ZnAl₂O₄ spinel (space group Fd3̄m, no. 227) by r²SCAN+rVV10 → unit cell volume (56 atoms) 524.2 Å³
CaGeSe2O8 (space group R-3m) by r2SCAN → unit cell volume (hexagonal axes, 36 atoms) 489.8 Å³, volume per atom 13.61 Å³
TaPt (space group Pm-3m) by MACE-MPA-0 (machine-learned potential) → cell volume V (2 atoms) 34.15 Å³
PdF4 (space group I41md) by PBEsol → cell volume V (20 atoms) 256.4 Å³, volume per atom 12.82 Å³
trigonal LaZrCo₂Ga₂ (space group P3̄m1, no. 164) by MACE-MPA-0 (machine-learned potential) → unit-cell volume (6 atoms) 114.1 Å³
monoclinic Cd(NH₃)₂I₂ (space group C2/m, no. 12) by r²SCAN+rVV10 → cell volume 346.7 Å³, number of formula units Z 2
monoclinic CoO(OH) (space group P2₁/c, no. 14) by r²SCAN+rVV10 → unit cell volume 108.2 Å³, number of formula units Z 4
orthorhombic SrAuScSe₃ (space group Cmcm, no. 63) by r2SCAN → cell volume 576.7 Å³, number of atoms in the cell 24
orthorhombic NiCoSn₈ (space group C222, no. 21) by PET-OMat-S (machine-learned potential) → conventional cell volume (20 atoms) 462.3 Å³
monoclinic Hg₄TiGeSe₈ (space group C2, no. 5) by PBEsol → unit cell volume (28 atoms) 737.8 Å³, volume per atom 26.35 Å³
GaP by PBEsol+D3 → unit cell volume (Z = 4) 161.6 Å³
monoclinic Sn₂SSe₃ (space group C2, no. 5) by PET-OMat-S (machine-learned potential) → unit cell volume 402.4 Å³, number of formula units Z 2